[HSE] Cs3RbK4Cl8 in R-3m: calculated band gap with spin-orbit coupling = 6.28 eV
[r²SCAN] (011)-oriented BiTa3O10 surface in Pmm2: surface energy = 0.7 J/m2